Calculated properties

Compound	Space group	Theory	Average volume per atom [Å3/atom]
C14H10CoN6O4	Cc	r2SCAN+rVV10	10.7
cubic LaYPdCu	F-43m	r2SCAN meta-GGA	22.9
V6IrSi	F4132	r2SCAN meta-GGA	13.1
monoclinic Sn2MnTe4	C2/m	r2SCAN meta-GGA	30.9